Calculated properties

compound, space group, method, result
ZnSiS3, R3c, WC, "unit cell volume (hexagonal axes, 30 atoms) 504.1 Å³"
orthorhombic CuScBaTe3, Cmcm, DFT-PBEsol, cell volume V 673.9 Å³; number of formula units Z 4; volume per atom 28.08 Å³
Ba2WMoO8, I-4, r2SCANh, unit cell volume 401.3 Å³; number of formula units Z 2; volume per atom 16.72 Å³
cubic Cu3P (copper(I) phosphide), Pm-3m, r2SCAN-L, volume of the conventional unit cell 83.54 Å³; number of formula units Z 1